* ZrNiP (P-6m2): r²SCAN unit-cell volume 44.19 Å³, number of atoms in the cell 3, volume per atom 14.73 Å³
* LiCo$_{2}$S$_{2}$O$_{2}$ (Cm): PET-OMat-S (machine-learned potential) unit-cell volume 347.2 Å³, number of formula units Z 4, volume per atom 12.40 Å³
* Ca$_{2}$SeF$_{2}$ (P$\bar{3}$m1): SevenNet-l3i5 (machine-learned potential) unit-cell volume 95.56 Å³, number of atoms in the cell 5
* Ti$_{4}$CrPd$_{3}$ (P4/mmm): GGA-PBEsol unit-cell volume 117.5 Å³, number of formula units Z 1
* Fe$_{5}$Co$_{2}$Pt (R3m): GGA-PBEsol unit-cell volume (hexagonal axes, 24 atoms) 280.8 Å³
* SrCa$_{3}$Ge$_{2}$S$_{8}$ (C2): r²SCAN unit-cell volume 720.8 Å³, number of formula units Z 2
* sodium (Na) (I4/mmm): GGA-PBEsol unit-cell volume 72.56 Å³, number of atoms in the cell 2
* KCu$_{2}$IBrCl (P2$_{1}$/m): r2SCAN+rVV10 unit-cell volume (12 atoms) 308.6 Å³
* Al4TeSeS2 (P3m1): PBE+D3(BJ) unit-cell volume 194.5 Å³, number of formula units Z 1, volume per atom 24.31 Å³
* TaMo$_{3}$S$_{4}$Se$_{4}$ (Pm): rVV10 unit-cell volume 243.4 Å³, number of formula units Z 1
* Fe$_{2}$Al$_{2}$O$_{5}$(OH)$_{3}$ (Pm): r2SCAN+rVV10 unit-cell volume 124.2 Å³, number of formula units Z 1
* HgIn$_{4}$As$_{4}$S (R3m): SevenNet-l3i5+D3(BJ) (machine-learned potential) unit-cell volume (hexagonal axes) 845.4 Å³, number of formula units Z 3
* Si2AsPH2 (Pm): r²SCAN unit-cell volume 118.3 Å³, number of atoms in the cell 6
* copper(I) phosphate (Cu$_{3}$PO$_{4}$) (P$\bar{4}$3m): PBEsol+D3(BJ) unit-cell volume 87.10 Å³, number of atoms in the cell 8, volume per atom 10.89 Å³
* Zr$_{2}$AtCl$_{5}$ (Amm2): r2SCAN+rVV10 unit-cell volume (Z = 2) 476.8 Å³
* Ga$_{11}$AlO$_{18}$ (P3): r2SCAN+rVV10 unit-cell volume 284.4 Å³, number of formula units Z 1